Task: estimate the r2SCAN meta-GGA result for CsKAu (Pnma, no. 62).
Answer: conventional cell volume 519.1 Å³ and number of atoms in the cell 12